Crystal	Symmetry	Theory	Result
RbHgAsSe<sub>3</sub>	P2<sub>1</sub>/m	r2SCAN+rVV10	per-atom electron population of the occupied Rb(4p) states 6.0; centroid of the occupied Rb 4p PDOS (E<sub>VBM</sub> = 0) -10.86 eV; per-atom electron population of the occupied Hg(5d) states 10; centroid of the occupied Hg 5d PDOS (E<sub>VBM</sub> = 0) -6.49 eV; per-atom electron population of the occupied As(4s) states 1.9; centroid of the occupied As 4s PDOS (E<sub>VBM</sub> = 0) -9.99 eV
Zr<sub>2</sub>VAgN	P4/mmm	DFT-r2SCAN	imaginary part of the interband dielectric function at 3 eV 11; imaginary part of the interband dielectric function at 5 eV 7.3
BaSrAgBi	F-43m	DFT-HSE06	calculated energy band gap 0.2 eV
BeCd<sub>3</sub>S<sub>2</sub>Se<sub>2</sub>	R3m	DFT-r2SCAN	ΔH<sub>f</sub> -0.7 eV per atom